Compound, Space group, Method, Result
double perovskite TaYSr2O6, -, r2SCAN meta-GGA, electron density-of-states effective mass 0.87 m_0; conduction band effective density of states N_c at 300 K 2e+19 per cm³; energy separation to the next conduction band 0.05 eV; hole eff. mass 6.8 m_0; hole density-of-states effective mass 15 m_0; valence band effective density of states N_v at 300 K 1.5e+21 per cm³
C8H7ClO2Ru, No. 2, r2SCAN+rVV10, theoretical minimum direct energy gap 2.964 eV